First-principles data

We ran rSCAN on aluminum nitride (AlN) and found that its unit cell volume (Z = 2) is 41.60 Å³. We ran PET-OMAD-S (machine-learned potential) on dicalcium germanide (Ca2Ge) (Fm-3m, cubic) and found that its unit cell volume (12 atoms) is 359.7 Å³. We ran HSE06 hybrid DFT on La4In2O (I4/mmm, tetragonal) and found that its unit cell volume (Z = 2) is 423.5 Å³. When BaSrMoWO8 (I-4) is calculated with PET-OMAD-S (machine-learned potential), the unit cell volume is 370.7 Å³ and the number of formula units Z is 2. When Sn6STe5 (P-3m1, trigonal) is calculated with DFT (PBEsol), the unit cell volume (Z = 1) is 356.0 Å³. We ran RPBE on delafossite CuFeO2 (R-3m) and found that its unit cell volume (hexagonal axes, Z = 3) is 144.5 Å³. When LaPt5As (P4/mmm) is calculated with DFT (PBEsol), the unit cell volume is 122.6 Å³, the number of atoms in the cell is 7 and the volume per atom is 17.51 Å³. We ran PET-MAD-S 1.6 (machine-learned potential) on NaLuPo2 (R-3m, rhombohedral) and found that its unit cell volume (hexagonal axes) is 388.0 Å³ and its number of atoms in the cell is 12. We ran r2SCAN meta-GGA on Sr2LaNp3N8 (Cm, monoclinic) and found that its unit cell volume is 491.4 Å³ and its number of formula units Z is 2. When LaPtSb (P63/mmc) is calculated with r2SCAN meta-GGA, the unit cell volume (6 atoms) is 153.3 Å³. We ran DFT (PBEsol) on Ag4AuSnBiSb (I212121) and found that its unit cell volume (32 atoms) is 652.9 Å³. When KAcO2 (R-3m, rhombohedral) is calculated with r2SCAN meta-GGA, the unit cell volume (hexagonal axes) is 241.9 Å³ and the number of atoms in the cell is 12.